Computed values

Formula  Symmetry  Method  Remark  Result
K2O7W2  P21/c  r2SCANh  -  unit-cell volume 318.8 Å³; number of formula units Z 2
O6PbSrTi2  Cmcm  MACE-MPA-0 (machine-learned potential)  -  unit-cell volume (40 atoms) 496.8 Å³; volume per atom 12.42 Å³
C5H5Br2N  Pca21  vdW-DF-C09  doubtful: it relaxed to a cell whose proportions differ from the given one's by over 8%  volume of the conventional unit cell (Z = 4) 654.5 Å³
Co5Pd3  Pmm2  MACE-MPA-0 (machine-learned potential)  -  unit cell volume (Z = 1) 102.3 Å³
PdTa2  I4/mmm  PBEsol  -  volume of the unit cell (Z = 2) 98.80 Å³
TlSe-type GaInSe2  -  r²SCAN  -  volume of the unit cell 417.5 Å³; number of formula units Z 4
Na3Bi  Fm-3m  PBEsol  -  unit cell volume (16 atoms) 437.2 Å³
As2AuSb  I-42d  HSE06  -  unit cell volume (Z = 4) 430.5 Å³
tetragonal InTe  -  PET-OMat-S (machine-learned potential)  -  unit cell volume 540.8 Å³; number of formula units Z 8
GeK2Te5  I4/mcm  r2SCAN+rVV10  -  cell volume 1070 Å³; number of atoms in the cell 32; volume per atom 33.43 Å³
LiPbRhTi  F-43m  PET-OMAD-S (machine-learned potential)  -  volume of the unit cell (Z = 4) 252.4 Å³
Ge2O8SiSn  P-1  PBE  -  volume of the conventional unit cell 119.6 Å³; number of formula units Z 1
C2MgO6Rb2  R-3m  r2SCAN+rVV10  -  volume of the conventional unit cell (hexagonal axes) 422.1 Å³; number of atoms in the cell 33
CsUTiTe5  Pmma  PBEsol  -  unit cell volume 510.5 Å³; number of atoms in the cell 16
hexagonal La2O2S  -  HSE06  -  unit cell volume (Z = 1) 98.40 Å³
FeHfO6Ta  P-421m  PBE  -  cell volume 213.3 Å³; number of formula units Z 2